DFT results

compound & symmetry & theory & electric field gradient (EFG) Vzz at gallium nuclei [×10²¹ V/m²] \\
\hline
In5GaCl8 & F-43m & r²SCAN+rVV10 & 0.00 \\